[MS-B86bl] LaTi2PdIr (I4mm): cell volume V = 203.3 Å³, number of formula units Z = 2, volume per atom = 20.33 Å³